[r²SCAN] Sr2Cu15Ga2 (R-3m): absorption of a small sphere in water (400 to 700 nm) = 21 μm²/μm³, absorption of a small sphere in water (700 to 1350 nm) = 2.7 μm²/μm³
[r²SCAN] orthorhombic Ni2PdSc6 (Immm, No. 71): absorption of a small sphere in water (400 to 700 nm) = 18 μm²/μm³, absorption of a small sphere in water (700 to 1350 nm) = 5.3 μm²/μm³